DFT results

crystal  space group  case  method  onset of empty surface states below the bulk CB edge [eV]  directionally averaged tensile surface stress [N/m]
BiAs3S6  P2_1/m, no. 11  (10-1) slab, As termination above S  r²SCAN+rVV10  0.18  0.4
AgMo3O6(PO4)2  P2_1/m, no. 11  (10-1) slab, Ag (out of AgMo) termination above 2 O, Mo, O, O, O, O, Mo (out of AgMo) and P  r²SCAN+U  0.31  -0.2